HoN (space group Fm-3m) | r2SCAN | unit cell volume (8 atoms): 114.6 Å³
Au4InBi (space group R3) | PBEsol | unit cell volume (hexagonal axes, 18 atoms): 362.9 Å³ | volume per atom: 20.16 Å³